With DFT (LDA), we obtain for MgB2 (Cmmm) a volume of the conventional unit cell of 55.09 Å³, a number of atoms in the cell of 6 and a volume per atom of 9.182 Å³.

With DFT (LDA), we obtain for Sc3PO7 (R3m, no. 160) a volume of the conventional unit cell (hexagonal axes) of 417.6 Å³ and a number of atoms in the cell of 33.

Calculations on SiGe2N4 (P2_1/m, no. 11) with DFT-PBEsol yield a volume of the conventional unit cell (Z = 2) of 163.8 Å³.

With DFT-PBE, we obtain for S (P3121) a volume of the conventional unit cell of 76.97 Å³ and a number of atoms in the cell of 3.

With DFT (r2SCAN), we obtain for Ni4SnAs3 (Imm2, no. 44) a volume of the conventional unit cell (Z = 2) of 235.4 Å³.

With DFT (r2SCAN), we obtain for YZr4Zn5 (P4/mmm, no. 123) a volume of the conventional unit cell of 191.0 Å³ and a number of atoms in the cell of 10.

With GFN1-xTB (tight binding), we obtain for h-BN (P63/mmc) a volume of the conventional unit cell of 37.33 Å³ and a number of formula units Z of 2.

With AM05, we obtain for Mg4NPCl2 (I-4m2, no. 119) a volume of the conventional unit cell (Z = 2) of 279.0 Å³.

Calculations on BaSrIn (F-43m, no. 216) with DFT-PBEsol yield a volume of the conventional unit cell (Z = 4) of 540.2 Å³.

Calculations on VTaSiC3 (P3m1, no. 156) with DFT-PBEsol yield a volume of the conventional unit cell of 70.92 Å³ and a number of formula units Z of 1.

Calculations on CuPt-ordered Ga0.5Al0.5As with r2SCANh yield a volume of the conventional unit cell (hexagonal axes, 12 atoms) of 272.3 Å³.

With r2SCAN+rVV10, we obtain for Hg3OCl4 (P213) a volume of the conventional unit cell of 775.4 Å³ and a number of atoms in the cell of 32.

Calculations on Pu2Ga (P63/mmc) with DFT (r2SCAN) yield a volume of the conventional unit cell of 146.4 Å³, a number of formula units Z of 2 and a volume per atom of 24.40 Å³.

With r2SCAN+rVV10, we obtain for LaSi (Cmcm, no. 63) a volume of the conventional unit cell (8 atoms) of 205.3 Å³.

With DFT-PBEsol, we obtain for In2GaAlP4 (Pm) a volume of the conventional unit cell of 182.1 Å³ and a number of formula units Z of 1.

Calculations on B2 NiGa (Pm-3m, no. 221) with DFT (r2SCAN) yield a volume of the conventional unit cell (Z = 1) of 23.89 Å³.

With GFN1-xTB (tight binding), we obtain for ordered GaP0.75Sb0.25 (R3m, no. 160) a volume of the conventional unit cell (hexagonal axes) of 575.8 Å³, a number of atoms in the cell of 24 and a volume per atom of 23.99 Å³.

With PET-MAD-S 1.6 (machine-learned potential), we obtain for K2MgGeS4 (I-42m) a volume of the conventional unit cell of 383.2 Å³ and a number of atoms in the cell of 16.

Calculations on NaInV2Cl6 (P312) with DFT (r2SCAN) yield a volume of the conventional unit cell (Z = 1) of 248.1 Å³.

Calculations on CaS2 (Immm, no. 71) with DFT (LDA) yield a volume of the conventional unit cell (6 atoms) of 131.0 Å³.

With DFT-PBE, we obtain for In5Al3N8 (P3m1, no. 156) a volume of the conventional unit cell of 222.7 Å³ and a number of formula units Z of 1.

Calculations on CoPTe (P2_1/c, no. 14) with MACE-MPA-0 (machine-learned potential) yield a volume of the conventional unit cell of 203.0 Å³ and a number of atoms in the cell of 12.

Calculations on VRh (Cmmm, no. 65) with DFT (LDA) yield a volume of the conventional unit cell of 103.5 Å³, a number of atoms in the cell of 8 and a volume per atom of 12.94 Å³.

Calculations on W3MoSi8 (Cmmm) with DFT (r2SCAN) yield a volume of the conventional unit cell of 322.0 Å³, a number of formula units Z of 2 and a volume per atom of 13.42 Å³.